Calculated properties

Calculations on Yb3SbI2Br (space group P4/mmm, tetragonal) with r2SCAN+rVV10 yield a nearest neighbours (Yb–Br) of 3.06 Å, a nearest neighbours (Yb–I) of 3.06 Å and a nearest neighbours (Yb–Sb) of 3.06 Å.